First-principles data

Bi$_{2}$Sn$_{2}$Sr (P2$_{1}$/m, #11) by DFT-HSE06 -> computed electronic band gap E$_{g}$ with SOC included 0.00 eV
SnTe$_{5}$ (C2/m, #12) by DFT-HSE06 -> computed electronic band gap E$_{g}$ with SOC included 0.00 eV